compound, space group, method, magnetic moment per atom [μB/atom]
Cu2Al6O5(BO3)4, "Cm, #8", DFT (r2SCAN), 0.00